First-principles data

Formula  Symmetry  Method  Result
hexagonal NdNiP  P63/mmc, No. 194  r2SCAN  unit cell volume 219.2 Å³; number of formula units Z 4
hexagonal Ta4SnC2P  P-6m2, No. 187  r2SCAN  unit cell volume (Z = 1) 116.7 Å³; volume per atom 14.59 Å³
Ruddlesden-Popper Sr3Mo2O7  I4/mmm, No. 139  PBEsol  unit cell volume 316.6 Å³; number of formula units Z 2
orthorhombic tridymite (SiO2)  C2221  SevenNet-0+D3(BJ) (machine-learned potential)  unit cell volume 350.7 Å³; number of formula units Z 8
trigonal In2GaP2As  P3m1, No. 156  PBE  unit cell volume 153.3 Å³; number of atoms in the cell 6
cubic NbAl  P213, No. 198  r2SCAN  unit cell volume (8 atoms) 138.4 Å³
Rb2CuTaSe4  F222  r2SCAN+rVV10  unit cell volume (Z = 8) 1935 Å³
LiY3Pd2Zn2  R-3m  PBE  unit cell volume (hexagonal axes) 553.9 Å³; number of atoms in the cell 24; volume per atom 23.08 Å³
monoclinic Cu2Ag5  C2/m, No. 12  HSEsol+SOC  unit cell volume 215.5 Å³; number of formula units Z 2
Pd6PtAu2  C2/m  r2SCAN  unit cell volume (18 atoms) 279.7 Å³
monoclinic CuPtS2  P2/m, No. 10  r2SCAN+rVV10  unit cell volume (8 atoms) 142.8 Å³; volume per atom 17.85 Å³
Ba3YN3  Cmc21  r2SCAN+rVV10  unit cell volume (28 atoms) 638.1 Å³
TiCoCuAl  P4mm  PBEsol  unit cell volume (Z = 1) 50.79 Å³
triclinic Ba4Ge2Te5Se3  P1, No. 1  r2SCAN+rVV10  unit cell volume 489.4 Å³; number of formula units Z 1
trigonal Mo2W2S7Te  P3m1, No. 156  rev-vdW-DF2  unit cell volume 225.8 Å³; number of formula units Z 1
monoclinic HfPt3Se8  C2/m, No. 12  r2SCAN+D3(BJ)  unit cell volume (Z = 2) 553.0 Å³